Calculated properties

Ir$_{3}$Mg$_{2}$PdSi$_{4}$ (P-4m2) by DFT-r2SCAN -> ΔE$_{hull}$ 67 meV/atom, E$_{coh}$ 5.42 eV atom⁻¹, density of states at the Fermi level 0.34 per eV per atom, γ$_{band}$ 8.1 mJ/(mol K²), density ρ 8.90 g/cm^3, SOC-corrected formation energy -0.652 eV atom⁻¹
CaPtAl2 (Cmcm) by DFT-r2SCAN -> ΔE$_{hull}$ 0.0 meV/atom, E$_{coh}$ 4.67 eV atom⁻¹, density of states at the Fermi level 0.38 per eV per atom, γ$_{band}$ 3.60 mJ/(mol K²), density ρ 6.01 g/cm^3, SOC-corrected formation energy -0.929 eV atom⁻¹
GaRh (P2$_{1}$3) by DFT-r2SCAN -> ΔE$_{hull}$ 67 meV/atom, E$_{coh}$ 4.80 eV atom⁻¹, density of states at the Fermi level 0.21 per eV per atom, γ$_{band}$ 0.98 mJ/(mol K²), density ρ 10.22 g/cm^3
As$_{2}$CaV$_{2}$ (I4/mmm) by DFT-r2SCAN -> ΔE$_{hull}$ 73 meV/atom, E$_{coh}$ 4.23 eV atom⁻¹, density of states at the Fermi level 0.54 per eV per atom, γ$_{band}$ 6.35 mJ/(mol K²), density ρ 5.08 g/cm^3
Co$_{2}$CuY$_{2}$ (Immm) by DFT-r2SCAN -> ΔE$_{hull}$ 64 meV/atom, E$_{coh}$ 4.43 eV atom⁻¹, density of states at the Fermi level 0.52 per eV per atom, γ$_{band}$ 6.10 mJ/(mol K²), density ρ 6.62 g/cm^3
Al$_{2}$Cu$_{2}$Sc (I4/mmm) by DFT-r2SCAN -> ΔE$_{hull}$ 96 meV/atom, E$_{coh}$ 4.14 eV atom⁻¹, density of states at the Fermi level 0.45 per eV per atom, γ$_{band}$ 5.35 mJ/(mol K²), density ρ 4.72 g/cm^3
Li$_{7}$O$_{6}$Pt (R3) by DFT-r2SCAN -> ΔE$_{hull}$ 29 meV/atom, E$_{coh}$ 4.10 eV atom⁻¹, density of states at the Fermi level 0.34 per eV per atom, γ$_{band}$ 11.3 mJ/(mol K²), density ρ 4.51 g/cm^3, SOC-corrected formation energy -1.700 eV atom⁻¹
Ca3Pd2Ge3 (Cmcm) by DFT-r2SCAN -> ΔE$_{hull}$ 32 meV/atom, E$_{coh}$ 4.04 eV atom⁻¹, density of states at the Fermi level 0.59 per eV per atom, γ$_{band}$ 11.04 mJ/(mol K²), density ρ 5.41 g/cm^3
Ti2B3 (Cmcm) by DFT-r2SCAN -> ΔE$_{hull}$ 1 meV/atom, E$_{coh}$ 6.62 eV atom⁻¹, density of states at the Fermi level 0.27 per eV per atom, γ$_{band}$ 3.25 mJ/(mol K²), density ρ 4.56 g/cm^3
FeSi$_{2}$V$_{5}$ (P-4m2) by DFT-r2SCAN -> ΔE$_{hull}$ 0.0 meV/atom, E$_{coh}$ 5.16 eV atom⁻¹, density of states at the Fermi level 0.52 per eV per atom, γ$_{band}$ 9.76 mJ/(mol K²), density ρ 6.18 g/cm^3
GaSiSr (Pmmm) by DFT-r2SCAN -> ΔE$_{hull}$ 0.0 meV/atom, E$_{coh}$ 3.65 eV atom⁻¹, density of states at the Fermi level 0.33 per eV per atom, γ$_{band}$ 2.31 mJ/(mol K²), density ρ 4.30 g/cm^3
Hf2MnNi3 (P63/mmc) by DFT-r2SCAN -> ΔE$_{hull}$ 35 meV/atom, E$_{coh}$ 5.38 eV atom⁻¹, density of states at the Fermi level 0.74 per eV per atom, γ$_{band}$ 10.50 mJ/(mol K²), density ρ 11.56 g/cm^3, SOC-corrected formation energy -0.399 eV atom⁻¹